First-principles data

NiK2P2 (#63) / r2SCAN+rVV10 with independent particles and HSE06's gap, where absorption reaches 1 per μm (remark: by direct transitions alone, 0.28 eV above the indirect gap) / threshold energy hν for an absorption coefficient of 1 per micron 2.09 eV
ordered TiNBr0.5Cl0.5 (#59), gap: HSE06, wavelength: 589, thickness: 500 / r2SCAN+D3 with independent particles and HSE06's gap, where absorption reaches 1 per μm / threshold energy hν for an absorption coefficient of 1 per micron 1.57 eV